Simulation summary

ramsdellite TiO2 in Pnma | r2SCAN | conventional cell volume: 136.0 Å³ | number of formula units Z: 4
ScPt2Ni in I4/mmm | PET-OMat-S (machine-learned potential) | unit cell volume: 122.1 Å³ | number of formula units Z: 2